DFT results

HfRh₅Al₄ [P4/mmm, tetragonal] by r2SCAN → interband imaginary permittivity ε″ at 3 eV 12, interband imaginary permittivity ε″ at 5 eV 7.2
InAlCl₆ [C2, monoclinic], ultrathin sheet, 4 monolayers by MACE-MPA-0+D3(BJ) (machine-learned potential) → cleavage energy 0.21 J/m²
La₃InO₆ [Cmc2₁, orthorhombic], hydrogen interstitial defect by DD-RSH-CAM → trap level Et − Ev (+1/−1) 4.24 eV, trap depth Ec − Et (+1/−1) 1.20 eV
TlUV₂O₈ [P3̄m1, trigonal] by r²SCAN+U → enthalpy of formation -2.53 eV per atom